Simulation summary

[SevenNet-l3i5 (machine-learned potential)] LiYbAg₂Sb₂ in P-3m1, #164, (0001) biaxial strain, ε = +3%: average volume per atom = 23.8 A^3/atom